Within r2SCAN with HSE06 band edges, Li on the Sr site (LiSr) in SrZn2(AsO4)2 [P21/c] is found to have a (0/−) level relative to the valence band maximum of 1.55 eV and a (0/−) level's depth below the conduction band minimum of 3.52 eV.